With r²SCAN+rVV10 with HSE06 band edges, we obtain for Fm-3m CaF2(110) on F-43m ZnS(110) a VBM of CaF2 relative to ZnS of -4.32 eV and a CBM of CaF2 relative to ZnS of 1.77 eV.
Calculations on F on S's site in MgS (space group R3m) (site 3a at 0 0 0.53) with r²SCAN with HSE06 band edges yield an E_ZPL (hole capture, initial charge 0) of 3.70 eV, a relaxation energy for hole capture in charge state 0 of 1.16 eV, an average vibrational quantum for hole capture by a center of charge 0 of 32 meV, a HR factor S, lower limit (h⁺ capture, charge state 0) of 36.9, a classical barrier for nonradiative hole capture in charge state 0 of 1.39 eV and an emission peak energy for radiative hole capture in charge state 0 of 2.54 eV.
Calculations on PuSn2 (space group P6/mmm, No. 191) with r²SCAN yield a total magnetic moment per atom of 1.98 μ_B/atom.
With r²SCAN, we obtain for Rb2CdPu3O12 (space group P1, No. 1) an E_hull of 46 meV atom⁻¹, an E_coh of 4.88 eV per atom, a ρ of 6.05 g/cm³ and a formation energy per atom including spin-orbit coupling of -2.388 eV per atom.